Simulation summary

DFT (r2SCAN) gives the (100) facet of tetragonal iron aluminum germanide (Fe<sub>6</sub>AlGe) (space group P4/mmm) a surface energy γ of 2.08 J/m2.

EAM (force field) gives the (110) cubic intermetallic TaW<sub>2</sub>Mo surface (space group F-43m) (11.2-Å-thick slab) a surface energy γ of 2.34 J/m2.

r²SCAN+U predicts that the (201) tetragonal ordered Ba<sub>0.5</sub>Sr<sub>0.5</sub>TiO<sub>3</sub> surface (space group P4/mmm) has a surface energy γ of 1.21 J/m2.

PET-MAD-S 1.6+D3(BJ) (machine-learned potential) predicts that the (010) monoclinic Sr<sub>2</sub>ZnNBi surface (space group P2<sub>1</sub>/m) (6.3-Å-thick slab) has a surface energy γ of 0.92 J/m2.